Simulation summary

## LiBaF4 in P-1
DFT (r2SCAN) results
Js: 0.13 T

## C12H8Cl2CoN4 in Fdd2
r2SCAN+rVV10 results
Js: 0.11 T

## Mn3O5 in P-1
r2SCAN+U results
Js: 1.55 T
spin polarization at the Fermi level: 100 %

## Zn3Pd12Mn in P4/mmm
DFT (r2SCAN) results
Js: 0.26 T
spin polarization at the Fermi level: -18 %

## WVO4 in Pna21
r2SCAN+U results
Js: 0.55 T

## Pu2CrBaN4 in Cmcm
DFT (r2SCAN) results
Js: 1.10 T
spin polarization at the Fermi level: 97 %

## Ga3La10Sb3 in P-62m
DFT (r2SCAN) results
Js: 0.12 T
spin polarization at the Fermi level: 33 %

## TiSrAsO in P63mc
DFT (r2SCAN) results
Js: 0.14 T
spin polarization at the Fermi level: 96 %

## Ru2Fr3O8 in R-3m
DFT (r2SCAN) results
Js: 0.12 T
spin polarization at the Fermi level: 100 %

## NiFeYP2 in I-4m2
DFT (r2SCAN) results
Js: 0.30 T
spin polarization at the Fermi level: -6 %

## VBe2CsCl8 in R-3
r2SCAN+U+rVV10 results
Js: 0.083 T

## Sr3Ca2Ir in C2/c
r2SCAN+rVV10 results
Js: 0.009 T
spin polarization at the Fermi level: 7 %

## Pd2RhLa8 in C2/m
DFT (r2SCAN) results
Js: 0.021 T
spin polarization at the Fermi level: 1 %

## Rh2CoScB in P4/mmm
DFT (r2SCAN) results
Js: 0.18 T
spin polarization at the Fermi level: -87 %

## Ni7V in P-6m2
DFT (r2SCAN) results
Js: 0.20 T
spin polarization at the Fermi level: -69 %

## Cu2NiCo in R3m
DFT (r2SCAN) results
Js: 0.65 T
spin polarization at the Fermi level: -51 %

## Sr3Ba11 in Immm
DFT (r2SCAN) results
Js: 0.032 T
spin polarization at the Fermi level: -9 %

## PuCrCdO6 in P-31c
DFT (r2SCAN) results
Js: 0.41 T

## Fe2RaF7 in P-1
r2SCAN+U results
Js: 0.083 T

## Fe4MnZnO8 in F-43m
r2SCAN+U results
Js: 1.14 T
experimental value: Mn0.5Zn0.5Fe2O4 (alloy, Fd-3m): saturation magnetisation = 0.25 T (ceramic)

## Ga2Pt9V in P4/mmm
DFT (r2SCAN) results
Js: 0.060 T
spin polarization at the Fermi level: 12 %

## AlCo2Gd2 in Immm
DFT (r2SCAN) results
Js: 1.58 T
spin polarization at the Fermi level: 31 %

## Pd4NiCr in C2/m
DFT (r2SCAN) results
Js: 0.19 T
spin polarization at the Fermi level: -24 %

## Cs2CeBr5 in Pnma
r2SCAN+U results
Js: 0.037 T